First-principles data

At the DFT (r2SCAN) level, substitutional Se on the Cl site (Se_Cl) (next to 2 Mn) in MnFr₂Cl₄ in I4/mmm, no. 139 (substituted fraction x = 1/16) (remark: doubtful) shows a total spin magnetic moment of the cell of 0.000 μ_B and a largest on-site spin moment of 4.467 μ_B. According to HSEsol, a neutral missing Ga atom (v_Ga) (next to 2 As and 2 P) in Al₂Ga₂PAs₃ in Pmm2, no. 25 (32 atoms per supercell) (remark: doubtful) has a total spin magnetic moment of the cell of 1 μ_B. At the DFT (LDA) level, a neutral missing P atom (v_P) in Al₅PSb₄ in I4̄, no. 82 (40 atoms per supercell) shows a total spin magnetic moment of the cell of 0.995 μ_B and a largest on-site spin moment of 0.158 μ_B. At the vdW-DF-cx level, substitutional Br on the O site (Br_O) in BiYO₃ in R3c, no. 161 (with 8.33% bromine) shows a total spin magnetic moment of the cell of 1 μ_B and a largest on-site spin moment of 0.558 μ_B. At the r2SCAN+rVV10 level, substitutional N on the O site (N_O) (next to 2 H) in H₂FePO₅ in C2/c, no. 15 (with 3.33% nitrogen) (remark: not the ground state; doubtful: the cell isn't fully relaxed) shows a total spin magnetic moment of the cell of 29 μ_B and a largest on-site spin moment of 4.071 μ_B. According to DFT-PBEsol, substitutional H on the O site (H_O) (4-fold site) in wolframite-type VInO₄ in P2/c, no. 13 (substituted fraction x = 1/32) has a total spin magnetic moment of the cell of 0.996 μ_B and a largest on-site spin moment of 0.158 μ_B. According to DFT-PBEsol, Pb substituting for Li (site 1 of 2) in Li2ZnSnS4 in Pc (1 in 8) has a total spin magnetic moment of the cell of 0.926 μ_B and a largest on-site spin moment of 0.152 μ_B. According to rVV10, Pt substituting for Sc (site 3 of 3) in B-type Sc2O3 in C2/m (1 in 12) has a total spin magnetic moment of the cell of 1 μ_B and a largest on-site spin moment of 0.567 μ_B. According to DFT-PBEsol, substitutional Ir on the Co site (Ir_Co) in Ni₂CoFeB₂ in Cm, no. 8 (substituted fraction x = 1/6) (remark: doubtful) has a total spin magnetic moment of the cell of 16.86 μ_B. According to HSE12, a neutral O vacancy in YMn7O12 in Im-3 (40-atom cell) (remark: not the ground state) has a total spin magnetic moment of the cell of 56.01 μ_B and a largest on-site spin moment of 4.185 μ_B. According to MVS, substitutional Dy on the Lu site (Dy_Lu) in scheelite VLuO₄ (with 25% dysprosium) has a total spin magnetic moment of the cell of 5 μ_B and a largest on-site spin moment of 5.135 μ_B. At the r2SCAN+SOC level, substitutional O on the F site (O_F) in PrSF in P4/nmm, no. 129 (with 12.5% oxygen) shows a total spin magnetic moment of the cell of 14.93 μ_B, a largest on-site spin moment of 1.792 μ_B and a largest absolute orbital contribution to an atom's magnetic moment of 0.415 μ_B.